Calculated properties

crystal & space group & case & functional & emission width at 300 K (electron capture at charge 0) [eV] \\
\hline
Rb2TbScTe4 & P2/m & Fe on Sc's site & r2SCAN+rVV10 with HSE06 band edges & 0.26 \\